Calculated properties

hexagonal K<sub>6</sub>AlTe<sub>4</sub>Cl in P6<sub>3</sub>mc, hexagonal was studied in r2SCAN+rVV10, where its field gradient Vzz (Al) equals 0.169 ×10²¹ V/m², its field gradient's asymmetry (Al) equals 0.00, its quadrupole coupling size (Al) equals 0.599 MHz, its highest NQR line (Al) equals 0.180 MHz, its field gradient Vzz (Cl) equals 0.157 ×10²¹ V/m² and its field gradient's asymmetry (Cl) equals 0.00.
AcIrBeN in P4/nmm was studied in DFT (r2SCAN), where its field gradient Vzz (N) equals -0.80 ×10²¹ V/m², its field gradient's asymmetry (N) equals 0.00, its quadrupole coupling size (N) equals 0.393 MHz and its highest NQR line (N) equals 0.295 MHz.